DFT results

| crystal | symmetry | case | theory | remark | result |
|---|---|---|---|---|---|
| Fe$_{11}$Ba$_{2}$Ge$_{2}$O$_{22}$ | P$\bar{3}$m1, no. 164 | - | r2SCAN+U | - | quadrupole coupling size (Ge) 44.0 MHz; highest NQR line (Ge) 7.33 MHz |
| RhMnO$_{4}$ | P2$_{1}$/c, no. 14 | - | r2SCAN+U | - | bulk modulus 236 GPa |
| C54 TiSi2 | Fddd | (111) surface | the study of adsorption in HSE06+D4 (starting from r2SCAN's structures) | - | adsorption energy of O by HSE06+D4 -0.83 eV |
| GaNi$_{3}$La | Imma, no. 74 | - | DFT-r2SCAN | - | field gradient Vzz (La) -2.95 ×10²¹ V/m²; field gradient's asymmetry (La) 0.26; quadrupole coupling size (La) 14.7 MHz; highest NQR line (La) 3.13 MHz; field gradient Vzz (Ga) -9.74 ×10²¹ V/m²; field gradient's asymmetry (Ga) 0.38 |
| PrNaTe$_{2}$(210) slab | Fd$\bar{3}$m, no. 227 | outermost layer Pr0.5Te0.5 (out of PrNaTe2), subsurface NaPr0.5Te1.5 (out of PrNaTe2) and PrNaTe2 | r2SCAN+rVV10 | 4f levels left out | tensile surface stress averaged over directions 0.1 N/m |
| Ga$_{2}$AuCuHf$_{2}$ | P3m1, no. 156 | - | DFT-r2SCAN | - | electrons per atom (filled shells, Ga 4s) 1.1; band centre from the Fermi level (filled shells, Ga 4s) -7.25 eV; electrons per atom (filled shells, Ga 4p) 2.6; band centre from the Fermi level (filled shells, Ga 4p) -3.25 eV |
| Fe$_{3}$Cr$_{4}$Sc$_{2}$C$_{3}$ | C2/c, no. 15 | - | DFT-r2SCAN | - | resistivity times mean free path along worst axis 72.9 ×10⁻¹⁶ Ω m² |
| LiTl2MoCl6 | R-3m | - | r2SCAN+U+rVV10 | - | calculated least direct gap 3.54 eV; calculated band gap with spin-orbit coupling 3.35 eV |